Calculated properties

| Compound | Symmetry | Functional | Remark | Result |
|---|---|---|---|---|
| Ag3Mg3Sc2 | R3m, #160 | r²SCAN | - | 450 nm reflectance 47 %; 550 nm reflectance 53 %; 633 nm reflectance 54 %; 650 nm reflectance 55 % |
| GeSe (germanium selenide) | Pmmn, #59 | rVV10 | - | ω_max(Γ) of the simulation cell 130.0 cm⁻¹ |
| Mo3Ta4 | C2/m, #12 | HSE | doubtful: it includes the strain energy of another functional's geometry | formation energy from the elements -0.20 eV per atom |
| IO7Sb5 | P-62c, #190 | r2SCAN+rVV10 | - | hole effective mass in the ab plane 8.9 m₀; hole mass parallel to the c-axis 0.49 m₀ |